DFT results

At the DFT-PBEsol level, NaGaTe2 (I4/mcm) shows a conventional cell volume (Z = 4) of 442.5 Å³. According to DFT-PBE, ZrNb2C3 (P-3m1) has a conventional cell volume (6 atoms) of 71.52 Å³.